Ta2VSi6 (space group C222) / MACE-MPA-0 (machine-learned potential) / unit cell volume 251.4 Å³ / number of atoms in the cell 18